[HSE06+D3] C8H10S4 in No. 4: cell volume = 512.9 Å³, number of atoms in the cell = 44
[r²SCAN+U] Na3CrF6 (trisodium hexafluorochromate) in No. 225: cell volume = 524.4 Å³, number of atoms in the cell = 40, volume per atom = 13.11 Å³
[r²SCAN] Al2Zr2Sc4ON in No. 139: cell volume = 340.7 Å³, number of formula units Z = 2, volume per atom = 17.04 Å³
[PBEsol] InPt2 in No. 194: cell volume = 99.77 Å³, number of atoms in the cell = 6, volume per atom = 16.63 Å³
[PBEsol+D3(BJ)] ZnMg2N2 in No. 139: cell volume = 114.8 Å³, number of formula units Z = 2, volume per atom = 11.48 Å³
[r²SCAN+U] TiNi8Zn7O16 in No. 166: cell volume (hexagonal axes) = 916.8 Å³, number of atoms in the cell = 96
[PET-OMat-S (machine-learned potential)] 3R-copper indium oxide: cell volume (hexagonal axes) = 170.9 Å³, number of formula units Z = 3
[PET-OMat-S (machine-learned potential)] SnGeSi6 in No. 38: cell volume (16 atoms) = 359.0 Å³
[r²SCAN] Ni6TiHf in No. 187: cell volume = 96.08 Å³, number of formula units Z = 1
[r²SCAN] PdBa2S in No. 166: cell volume (hexagonal axes, 12 atoms) = 405.5 Å³, volume per atom = 33.79 Å³
[PBE] Ba(OH)2·H2O in No. 26: cell volume = 181.0 Å³, number of atoms in the cell = 16
[r²SCAN+rVV10] Ca5B3N6 in No. 229: cell volume (28 atoms) = 392.6 Å³